DFT results

Sr4(CN2)N2 in Pnma was studied in r²SCAN, where its crystal density equals 4.12 g/cm3, its ΔE vs. competing phases equals -9 meV atom⁻¹ and its atomization energy per atom equals 4.61 eV/atom.

Within HSE, Br5I2Mg2Rb3 in I4/mmm is found to have a calculated minimum direct energy gap of 4.16 eV, a calculated band gap including spin-orbit coupling of 3.84 eV and a calculated smallest direct gap including spin–orbit coupling (SOC) of 3.84 eV.

Cu7Sn in Fm-3m was studied in r²SCAN, where its average volume of copper atoms by Bader partitioning equals 12.3 Å3 and its average volume of tin atoms by Bader partitioning equals 16.2 Å3.

Within r²SCAN, the zirconium titanium silver germanide ZrTiAg2Ge4 in P4mm is found to have a calculated band-gap energy of 0.0 eV.

Within r2SCAN+U, CuGe2O8Y2 in Cm is found to have an electron occupation of the 4p subshell per germanium atom of 0.9, a Ge 4p-band center vs. VBM (occupied states) of -4.42 eV, an electron occupation of the 2p subshell per oxygen atom of 5.0 and an O 2p-band center vs. VBM (occupied states) of -2.67 eV.

KLaNaNbO5 in P4/nmm was studied in r²SCAN, where its rms displacement of Nb along c at 298 K equals 0.068 Å, its u_rms,⊥c(Nb, 298 K) equals 0.072 Å, its rms displacement of O along c at 298 K equals 0.113 Å and its u_rms,⊥c(O, 298 K) equals 0.094 Å.

Within r²SCAN, the indium niobium oxide InNbO4 in Pnc2 is found to have a m*_DOS (electrons) of 9.9 mₑ, a NC (300 K) of 7.8e+20 cm^-3, an energy offset of the second conduction band from the first of 0.02 eV, a hole eff. mass of 2.2 mₑ, a hole density-of-states effective mass of 4.9 mₑ and an effective density of states in the valence band at 300 K of 2.7e+20 cm^-3.

The (100) face of manganese iridium oxide MnIrO4 in I4_1md was studied in the study of adsorption in HSE06+D4 (starting from r2SCAN's structures), where its E_ads of NH3 (HSE06+D4) equals -2.39 eV.